Calculated properties

(010)-oriented AlLi4MgPd4 surface (Cmmm, No. 65), sites: 2 by the study of adsorption in the RPA (on RPBE's orbitals and structures) -> ΔE_RPA (top − best non-top site) for H adsorption -0.33 eV, RPA energy of CO bound to a single surface atom minus that at its lowest-energy other site 0.22 eV